First-principles data

Formula; System; Functional; Remark; Result
a-HfSiO₄; silicon-site molybdenum (Mo_Si); HSE06; "this method missed its lab check; a learned potential made the glass"; "std. dev. over sites, vertical level vs. VBM, +2 → +1 0.34 eV; std. dev. over sites, vertical level vs. VBM, +1 → +2 0.18 eV; std. dev. over sites, vertical level vs. VBM, +1 → 0 0.21 eV; std. dev. over sites, vertical level vs. VBM, 0 → +1 0.39 eV; std. dev. over sites, vertical level vs. VBM, 0 → -1 0.15 eV; std. dev. over sites, vertical level vs. VBM, -1 → 0 0.48 eV"
a-In₂O₃; indium-site manganese (Mn_In); HSE06; "this method missed its lab check; a learned potential made the glass; only 2 of 6 sites gave a value"; std. dev. over sites, vertical level vs. VBM, +1 → +2 0.24 eV
a-Ga₂O₃; gallium-site gold (Au_Ga); HSE06; "this method missed its lab check; a learned potential made the glass; often inside a band"; "std. dev. over sites, vertical level vs. VBM, 0 → +1 0.17 eV; std. dev. over sites, vertical level vs. VBM, 0 → -1 0.27 eV; std. dev. over sites, vertical level vs. VBM, -1 → -2 0.32 eV"
a-WO₃; tungsten-site cerium (Ce_W); HSE06; "this method missed its lab check; a learned potential made the glass; only 2 of 6 sites gave a value"; std. dev. over sites, vertical level vs. VBM, -1 → 0 0.29 eV
a-Zr₂Al₂O₇; aluminum-site rhodium (Rh_Al); HSE06; "this method missed its lab check; a learned potential made the glass"; "std. dev. over sites, vertical level vs. VBM, +1 → 0 0.17 eV; std. dev. over sites, vertical level vs. VBM, 0 → +1 0.19 eV; std. dev. over sites, vertical level vs. VBM, 0 → -1 0.51 eV; std. dev. over sites, vertical level vs. VBM, -1 → 0 0.19 eV; std. dev. over sites, vertical level vs. VBM, -1 → -2 0.44 eV; std. dev. over sites, vertical level vs. VBM, -2 → -1 0.28 eV"